{"compound": "Nb2S4SnTl", "space_group": "P-6m2", "method": "r2SCAN+rVV10", "cell volume (Z = 1) [Å³]": 164.6}